* HfNb2Pd9 (I4/mmm): r²SCAN conventional cell volume 371.3 Å³, number of formula units Z 2
* monoclinic ScAlN2 (No. 8): PET-MAD-S 1.6+D3(BJ) (machine-learned potential) conventional cell volume 290.9 Å³, number of atoms in the cell 24
* monoclinic Na2PbI4 (No. 10): HSE06 conventional cell volume (Z = 1) 278.8 Å³, volume per atom 39.82 Å³
* tetragonal ZrAg2In4 (No. 123): optB88-vdW conventional cell volume (Z = 1) 157.8 Å³
* hexagonal Zr3Ru3VSi2 (No. 189): r²SCAN conventional cell volume 145.3 Å³, number of formula units Z 1, volume per atom 16.14 Å³
* monoclinic CdClI (No. 11): r2SCAN+D3(BJ)+SOC conventional cell volume 190.7 Å³, number of formula units Z 2
* Zr2TcOs (Fm-3m): r²SCAN conventional cell volume 280.3 Å³, number of formula units Z 4
* orthorhombic Na2MgMnF7 (No. 74): PBE+U conventional cell volume (44 atoms) 571.6 Å³
* tetragonal Ag2PdAuSn2 (No. 129): GGA-PBEsol conventional cell volume 227.1 Å³, number of atoms in the cell 12
* hexagonal TiAgAl2 (No. 187): PET-MAD-S 1.6 (machine-learned potential) conventional cell volume (4 atoms) 65.22 Å³
* cubic Pt6GaSn (No. 225): GGA-PBEsol conventional cell volume (Z = 4) 493.0 Å³
* monoclinic LaErIr2Al (No. 5): GGA-PBEsol conventional cell volume (Z = 2) 205.9 Å³
* NbIr (P4/mmm): HSE06 conventional cell volume 31.23 Å³, number of formula units Z 1
* rhombohedral LiAg6F12 (No. 148): r²SCAN conventional cell volume (hexagonal axes) 792.9 Å³, number of formula units Z 3
* rhombohedral Pd6TeS5 (No. 155): GGA-PBEsol conventional cell volume (hexagonal axes, Z = 3) 599.9 Å³
* monoclinic BaSrMgGa2P4 (No. 8): r²SCAN conventional cell volume 413.3 Å³, number of atoms in the cell 18